Simulation summary

We ran MPB, on r²SCAN+rVV10 with the gap of HSE06 on orthorhombic carbon (C) (Immm, No. 71) and found that its short-wavelength limit of anomalous group-velocity dispersion in a waveguide is 1109 nm.